Within r2SCAN, orthorhombic TbMgNi (Cmcm) is found to have a shear modulus of 28.2 GPa, a Young's modulus of 73.0 GPa, a Poisson ratio of 0.30, a density of 6.33 g/cm³, a hydrostatic bulk modulus of 59.1 GPa and a universal anisotropy index of 1.4.

Sn on In's site in Cu2InBSe4 (I-4) (in the growth that favours it most) was studied in r2SCAN with HSE06 band edges, where its formation energy with Fermi level in mid gap equals 0.91 eV.

Within r2SCAN, rhombohedral BaAgIn2 (R-3m) is found to have a resistivity times mean free path along worst axis of 44.8 ×10⁻¹⁶ Ω m².

Y on Cd's site in CdO (Fm-3m) (in the growth that favours it most) was studied in r2SCAN with HSE06 band edges (remark: further charges may be stable; Its formation energy is below zero at every Fermi level, so either the crystal takes up this defect in bulk, or a competing phase that would limit it isn't listed), where its formation energy with Fermi level in mid gap equals -1.55 eV.

Within r2SCAN+U, Fe6OF11 (Cm) is found to have a bulk modulus of 114 GPa.

ScAs(100) [Fm-3m] grown on BaCu2Se2(100) [Pnma] was studied in r2SCAN+rVV10 (remark: this method failed a lab check: work of separation), where its work of separation equals 1.23 J/m².

A sheet of trigonal Ag2HfCl6 (P-31m) (3L) was studied in optB88-vdW (remark: doubtful: the cell may not be fully relaxed), where its surface ionization energy equals 7.17 eV.

Within r2SCAN+rVV10 and r2SCAN, triclinic AsTeSe2 (P1) is found to have a largest longitudinal e of 0.26 C/m², a largest longitudinal d of 19.5 pC/N, a size of hydrostatic d of 19.0 pC/N, a largest longitudinal g of 295 mV m/N, a largest thickness coupling k2 of 5.4 % and a largest shear thickness coupling k2 of 3.8 %.

The Si-O pair (Si_Y–O_i) in bixbyite Y2O3 was studied in PBE0 (remark: the host may rearrange around Si_Y–O_i(+3)), where its transition level above valence band (+3/+1) equals 1.20 eV.

triclinic C14H13CoNO7 (P-1) was studied in r2SCAN+rVV10, where its mean Bader basin volume (N) equals 10.7 Å³, its mean Bader basin volume (H) equals 4.7 Å³, its mean Bader basin volume (Co) equals 9.2 Å³, its mean Bader basin volume (C) equals 9.2 Å³ and its mean Bader basin volume (O) equals 14.9 Å³.

Within r2SCAN, orthorhombic LaMg6Cu6 (Immm) is found to have a permittivity at 633 nm (ε1) of -13 and a permittivity at 633 nm (ε2) of 11.

Within r2SCAN, cubic TiVMoGa (F-43m) is found to have a shear modulus of 66.6 GPa, a Young's modulus of 176 GPa, a Poisson ratio of 0.32, a density of 7.39 g/cm³, a hydrostatic bulk modulus of 162 GPa and a universal anisotropy index of 0.93.